r²SCAN run on Cs2(PF6)F2 (C2/m) finished: number of 5p electrons per cesium atom in filled states = 6.0, occupied Cs 5p band center relative to the valence band maximum = -4.76 eV, number of 3p electrons per phosphorus atom in filled states = 0.8, occupied P 3p band center relative to the valence band maximum = -6.55 eV, number of 2p electrons per fluorine atom in filled states = 5.5, occupied F 2p band center relative to the valence band maximum = -2.74 eV